Cs2CoF4 (I4/mmm)
functional: HSE06
calculated energy gap: 5.1 eV

SiO2 (P2_1, No. 4), +4.5% shear, axes [100] and [010]
functional: HSE06
calculated energy gap: 7.4 eV
observed: unstrained SiO2 (phase not stated): band gap 9.0 eV (indirect)

ScVC2 (P6_3/mmc, No. 194)
functional: r2SCAN
calculated energy gap: 0.0 eV

Y2ScPt6Pd3 (C2/m, No. 12), (010) in-plane biaxial strain of -1.5%
functional: LDA
calculated energy gap: 0.0 eV